Simulation summary

Within r²SCAN, orthorhombic Ca2MgSe3 in Immm is found to have a unit-cell volume of 292.1 Å³ and a number of atoms in the cell of 12. Within HSE06, orthorhombic Au2B in Pnnm is found to have a unit-cell volume of 92.63 Å³ and a number of formula units Z of 2. orthorhombic Cd2SnSe2Te in Imm2 was studied in PBEsol, where its unit-cell volume equals 301.5 Å³ and its number of atoms in the cell equals 12. Within PBEsol, rhombohedral Mg3In2O6 in R3m is found to have a unit-cell volume (hexagonal axes, Z = 3) of 421.7 Å³. Within PET-OMat-S (machine-learned potential), orthorhombic SrPd2Ga in Pmmn is found to have a unit-cell volume (8 atoms) of 181.1 Å³. anatase TiO2 in I4_1/amd was studied in Buckingham (force field), where its unit-cell volume equals 136.0 Å³ and its number of formula units Z equals 4. tetragonal PdNiGaAl in P4mm was studied in SevenNet-l3i5 (machine-learned potential) (remark: doubtful: it relaxed to a cell whose proportions differ from the given one's by over 8%), where its unit-cell volume (Z = 1) equals 54.49 Å³ and its volume per atom equals 13.62 Å³. Within r²SCAN, LiNbN2 in Pnma is found to have a unit-cell volume of 188.8 Å³ and a number of formula units Z of 4. hexagonal Laves phase LaOs2 was studied in LDA, where its unit-cell volume (Z = 4) equals 220.1 Å³ and its volume per atom equals 18.34 Å³. Within vdW-DF-cx, trigonal Pb2Ta3S6 in P-3m1 is found to have a unit-cell volume (11 atoms) of 228.2 Å³. Within r2SCAN+D3, body-centered tetragonal In is found to have a unit-cell volume of 51.28 Å³ and a number of atoms in the cell of 2. Within r2SCAN+rVV10, hexagonal ScAl3C3 in P6_3/mmc is found to have a unit-cell volume (Z = 2) of 161.6 Å³. Within r²SCAN, BaZnW2Te6 in P-1 is found to have a unit-cell volume (80 atoms) of 2616 Å³. monoclinic Cs2RbLiS2 in P2_1/m was studied in r²SCAN, where its unit-cell volume equals 405.1 Å³ and its number of atoms in the cell equals 12. cubic TiNb15 in Pm-3m was studied in PET-OMAD-S (machine-learned potential), where its unit-cell volume (16 atoms) equals 279.4 Å³ and its volume per atom equals 17.46 Å³. orthorhombic KScZr2O6 in Amm2 was studied in r²SCAN, where its unit-cell volume (20 atoms) equals 282.5 Å³. Sr4IrPd in C2/c was studied in PET-MAD-S 1.6 (machine-learned potential), where its unit-cell volume (Z = 4) equals 777.8 Å³ and its volume per atom equals 32.41 Å³. tetragonal MgHgPb2P4 in I-4 was studied in PBEsol, where its unit-cell volume equals 421.6 Å³, its number of formula units Z equals 2 and its volume per atom equals 26.35 Å³. alpha-Eu2GeS4 was studied in r²SCAN, where its unit-cell volume equals 344.5 Å³ and its number of atoms in the cell equals 14. Within PET-OMat-S (machine-learned potential), tetragonal Ni5CdAs in P4/mmm is found to have a unit-cell volume of 91.93 Å³, a number of formula units Z of 1 and a volume per atom of 13.13 Å³. Within SCAN, hexagonal MnSe in P6_3/mmc (remark: not the ground state; doubtful: it relaxed to a cell whose proportions differ from the given one's by over 8%) is found to have a unit-cell volume of 82.53 Å³, a number of atoms in the cell of 4 and a volume per atom of 20.63 Å³. hexagonal MoN2 in P6_422 was studied in optB88-vdW, where its unit-cell volume equals 187.4 Å³, its number of atoms in the cell equals 9 and its volume per atom equals 20.82 Å³. Within HSE06, tetragonal Be2CuScTe4 in I-42m is found to have a unit-cell volume of 421.2 Å³, a number of formula units Z of 2 and a volume per atom of 26.32 Å³. Within r2SCAN+U, tetragonal LiCoInF6 in P4_2nm is found to have a unit-cell volume (Z = 2) of 215.6 Å³.